Computed values

compound	space group	functional	result
Pd₄La₂Sb₃As	P4̄m2, #115	DFT-r2SCAN	absorption cross section per unit volume of a small sphere in water from 400 to 700 nm 18 μm²/μm³; absorption cross section per unit volume of a small sphere in water from 700 to 1350 nm 8.1 μm²/μm³
intermetallic Zr₂WZn	P4/mmm, #123	DFT-r2SCAN	partial DOS of Zr 4d states at EF per eV and Zr atom 0.83; partial DOS of W 5d states at EF per eV and W atom 0.87; partial DOS of Zn 3d states at EF per eV and Zn atom 0.018